## LaRh6Ge4 (P-6m2)
r2SCAN meta-GGA results
density of states at the Fermi level: 0.34 per eV per atom

## ZnGa4Al4 (I4/mmm)
r2SCAN meta-GGA results
unscreened free-carrier plasma energy ħω_p: 10.68 eV
minimum principal-axis bare plasma energy ħω_p,min: 10.53 eV
lowest plasmon excitation energy: 14.67 eV
localised surface plasmon Q factor (−ε_1/ε_2) for 633 nm light: 2.5
solar energy absorption of an opaque layer: 8 %
light transmittance τ_v of a 10 nm layer: 7 %

## Bi2CuRuO6 (P21/c)
r2SCAN+U results
mean atoms-in-molecules (AIM) basin volume for Bi: 16.6 Å^3
mean atoms-in-molecules (AIM) basin volume for Cu: 11.3 Å^3
mean atoms-in-molecules (AIM) basin volume for Ru: 9.9 Å^3
mean atoms-in-molecules (AIM) basin volume for O: 11.9 Å^3

## Y4ZnSe3 (I4/mmm), neutral missing Y atom (next to 5 Se and 1 Zn), 32 atoms/cell
DFT (PBEsol) results
density of electronic states g(E) within roughly 0.4 eV on either side of the Fermi level: 0.544 states/eV per atom

## PdS2Cl6 (P-1), under 4 GPa
rVV10 results
remark: without LO-TO splitting
maximum zone-center phonon frequency (no LO-TO splitting): 467 cm^-1

## Zn0.75Sn0.25O (P6_3mc), configurationally random alloy
r2SCAN meta-GGA results
remark: The cell didn't keep the structure that is given, since its atoms moved up to 1.8 Å from their sites, so its values are those of a distorted form
volume per atom: 13 Å³ per atom

## (100)-oriented Nb2MoSb2AsTe4 surface (I-42m)
r2SCAN+rVV10 results
remark: may be polar
E_surf: 1.2 J/m^2

## Rh2Ga2Ge (P-3m1)
SevenNet-0 (machine-learned potential) results
bulk modulus B_0: 152 GPa

## bismuth triselenide (Bi2Se3) (C2/m), Mg incorporated on the Bi sublattice, 4i site, fractional coordinates 0.23, 0, 0.7, growth regime where this defect forms most readily
r2SCAN+rVV10 with HSE06 band edges results
formation energy E_f of the defect with charge +1 for a Fermi level at the top of the valence band: -0.01 eV
formation energy E_f of the defect with charge -1 for a Fermi level at the top of the valence band: 1.11 eV

## Yb5Re2O12 (C2/m)
HSE06 hybrid DFT results
calculated E_g: 0.4 eV

## Ni3RuSi4 (Pm)
r2SCAN meta-GGA results
real part of the dielectric function at 633 nm: 8.1
imaginary part of the dielectric constant at a wavelength of 633 nm: 19

## IGZO (InGaZnO4) (P2/m), vacancy–Hf defect pair (V_Ga–Hf_In), ordered alloy phase
HSE06 hybrid DFT results
remark: Hf_In–v_Ga(+2) can rearrange into a lower defect; the host may rearrange around Hf_In–v_Ga(+2); Hf_In–v_Ga can rearrange into a lower defect; the host may rearrange around v_Ga(0); v_Ga can rearrange into a lower defect
binding energy E_b (Hf_In^{+1} + V_Ga^{0} + h⁺ → (Hf_In-V_Ga)^{+2}, positive = bound): 0.79 eV

## Ba2Ga3Ge5 (P-4m2)
r2SCAN meta-GGA results
average Bader charge of Ba: 1.27 e
average Bader charge of Ga: -0.17 e
average Bader charge of Ge: -0.40 e

## Zr2Zn2Ga (C2/m)
r2SCAN meta-GGA results
nearest-neighbour Zn–Ga distance: 2.45 angstrom
nearest-neighbour Zr–Zn distance: 2.78 angstrom

## CuAsTeO6 (P-31c)
r2SCAN+U results
absorption cross section per unit volume of a small sphere in water from 400 to 700 nm: 5.9 μm²/μm³
absorption cross section per unit volume of a small sphere in water from 700 to 1350 nm: 3.1 μm²/μm³

## Rb3Ag2F9 (P-3m1)
r2SCAN meta-GGA results
calculated minimum direct band gap: 1.31 eV

## YCoSi2 (Cmcm), on the lattice of LaCoSi2
rVV10 results
density of electronic states g(E) within roughly 0.2 eV on either side of the Fermi level: 0.503 states/eV per atom
spin polarization near the Fermi level: 22.20 %
highest spin magnetic moment among all atomic sites: 0.539 μ_B

## Nd5Co2O12 (C2/m), (11-1) surface
r2SCAN meta-GGA results
E_surf: 1.0 J/m^2

## NpN2 (Fm-3m)
r2SCAN meta-GGA results
neptunium 6d occupation number per atom: 1.7
neptunium 6d band centre (filled states only, Fermi level at zero): -4.21 eV
neptunium 5f occupation number per atom: 3.7
neptunium 5f band centre (filled states only, Fermi level at zero): -1.87 eV
nitrogen 2p occupation number per atom: 3.5
nitrogen 2p band centre (filled states only, Fermi level at zero): -3.21 eV

## Sc4SeS5 (Pm)
r2SCAN meta-GGA results
hole eff. mass (directional harmonic avg.): 0.515 mₑ
largest normal-mode wavenumber at the simulation cell's Brillouin-zone center: 376.5 cm^-1
enthalpy of mixing ΔH_mix from the P21/m end members Sc2Se3 and Sc2S3: 0.174 meV/atom

## (001)-oriented Be4Te3Se surface (P-4m2), a half-occupied layer of Be termination above Te, Be and Se, from the bulk band edges
r2SCAN meta-GGA results
surface ionization energy: 5.2 eV

## Ba3Te2Se (P-3m1)
r2SCAN+rVV10 results
mean atoms-in-molecules (AIM) basin volume for Ba: 29.4 Å^3
mean atoms-in-molecules (AIM) basin volume for Te: 55.0 Å^3
mean atoms-in-molecules (AIM) basin volume for Se: 45.7 Å^3

## bilayer with CdCl2 on top of CdI2
r2SCAN+rVV10 with HSE06 band edges results
conduction-band offset (CdCl2 minus CdI2): -0.0149 eV

## (010)-oriented In3Ga2PAs4 surface (Cm), 8.3 Å thick film
optPBE-vdW results
surface ionization energy: 5.2 eV